First-principles data

## Cu3P4S3Br3 (Pnma), point defect Te_Br, Wyckoff 8d, x = 0.2, y = 0.05, z = 0.84
r²SCAN with HSE06 band edges results
emission width at 300 K (hole capture at charge -1): 0.24 eV

## La2Si2As2P3H (P2_1)
HSE06 results
calculated band gap: 0.5 eV